Calculated properties

Calculations on BaSrPtBr (P2₁/m) with HSE06 yield a unit cell volume of 264.6 Å³, a number of atoms in the cell of 8 and a volume per atom of 33.08 Å³.
Calculations on Ba₂Zn₂Sn (Cmmm) with r2SCAN yield a unit cell volume (Z = 2) of 311.7 Å³.
Calculations on HfTi₃C₂N₂ (I4/mmm) with HSE06 yield a volume of the conventional unit cell of 164.8 Å³ and a number of formula units Z of 2.
Calculations on BaGa4Se7 (Pc) with r²SCAN+rVV10 yield a cell volume V of 628.6 Å³ and a number of formula units Z of 2.
Calculations on TiAl3-type TaPt₃ with LDA yield a unit cell volume of 120.3 Å³ and a number of atoms in the cell of 8.
With PET-OMAD-S (machine-learned potential), we obtain for ScTlS₂ (P6₃/mmc) a conventional cell volume (Z = 2) of 177.2 Å³.
With PBE, we obtain for CdIn (Pm3̄m) a cell volume V of 51.87 Å³ and a number of atoms in the cell of 2.
Calculations on GdGa6 (P4/nbm) with r2SCAN yield a unit-cell volume (14 atoms) of 266.7 Å³.